Calculated properties

| Compound | Space group | Functional | Remark | Result |
|---|---|---|---|---|
| K2SnF6 | P-3m1 | SevenNet-l3i5 (machine-learned potential) | - | conventional cell volume 148.4 Å³; number of atoms in the cell 9 |
| Cd1 O3 Se1 | #62 | PBE | - | conventional cell volume 291.1 Å³; number of formula units Z 4 |
| Ga2 Hf6 N5 Y4 | #12 | r2SCAN | - | conventional cell volume (Z = 2) 567.8 Å³ |
| Ac1 K2 S4 Sb1 | #10 | BLYP | - | conventional cell volume (Z = 1) 245.8 Å³; volume per atom 30.73 Å³ |
| Ca2SnO4 | I4/mmm | rigid-ion Morse (force field) | - | conventional cell volume (Z = 2) 191.8 Å³ |
| Al1 As3 V2 | #4 | r²SCAN+rVV10 | - | conventional cell volume 1330 Å³; number of formula units Z 12 |
| Ga1 Rh1 Se3 | #11 | rVV10 | - | conventional cell volume 235.1 Å³; number of formula units Z 2 |
| In5P3As2 | R3m | PBEsol | - | conventional cell volume (hexagonal axes) 795.1 Å³; number of atoms in the cell 30 |
| Au2 Ba1 Ge2 | #139 | PET-OMat-S (machine-learned potential) | - | conventional cell volume 236.7 Å³; number of formula units Z 2 |
| Bi1 Mg1 Rh1 | #62 | r2SCAN | - | conventional cell volume 237.0 Å³; number of formula units Z 4; volume per atom 19.75 Å³ |
| NiAs-type IrSn | - | PBEsol | - | conventional cell volume 76.81 Å³; number of atoms in the cell 4 |
| Ge2 La1 | #63 | r2SCAN | - | conventional cell volume (Z = 4) 299.6 Å³; volume per atom 24.97 Å³ |
| Ba7Ga3O2 | Cmmm | SevenNet-l3i5 (machine-learned potential) | - | conventional cell volume 793.6 Å³; number of formula units Z 2 |
| BaAg2MnO6 | P21 | r2SCAN | - | conventional cell volume (60 atoms) 900.0 Å³ |
| SrHfO3 | Pnma | r2SCAN | - | conventional cell volume (Z = 4) 273.0 Å³ |
| Al2Ga3P4Sb | R3m | PBEsol | - | conventional cell volume (hexagonal axes) 653.2 Å³; number of formula units Z 3 |
| CuZn | R-3m | LDA | - | conventional cell volume (hexagonal axes) 71.20 Å³; number of formula units Z 3 |
| Fe1 Li1 Mo3 O12 Rb2 | #62 | r²SCAN+U | - | conventional cell volume 1218 Å³; number of atoms in the cell 76 |
| As2 Ge1 Mg2 P2 Sn1 | #5 | PBEsol | - | conventional cell volume 394.3 Å³; number of formula units Z 2 |
| Mn1 Ni2 | #71 | r²SCAN+rVV10 | - | conventional cell volume 67.44 Å³; number of formula units Z 2 |
| Ga2 Ge2 S5 | #164 | rev-vdW-DF2 | - | conventional cell volume (9 atoms) 173.9 Å³ |
| Ni1 Sb1 | #216 | PBE | - | conventional cell volume (Z = 4) 185.2 Å³; volume per atom 23.16 Å³ |
| NiAuIn | Imma | SevenNet-0 (machine-learned potential) | doubtful: it relaxed to a cell whose proportions differ from the given one's by over 8% | conventional cell volume 221.2 Å³; number of atoms in the cell 12; volume per atom 18.43 Å³ |
| Ge1 I3 | #148 | rev-vdW-DF2 | - | conventional cell volume (hexagonal axes) 1018 Å³; number of atoms in the cell 24 |